Computed values

Within GGA-PBEsol, Y3Sc2InN6 (Cm) is found to have a volume of the unit cell (24 atoms) of 311.3 Å³.